Simulation summary

GGA-PBEsol predicts that Ag$_{3}$Ba$_{4}$CuSb$_{4}$Sr$_{4}$ (space group P$\bar{4}$3m, No. 215) has a cell volume of 512.7 Å³, a number of formula units Z of 1 and a volume per atom of 32.05 Å³. r²SCAN gives Cl$_{6}$Cs$_{2}$LiLu (space group Fm$\bar{3}$m, No. 225) a cell volume of 1127 Å³ and a number of atoms in the cell of 40.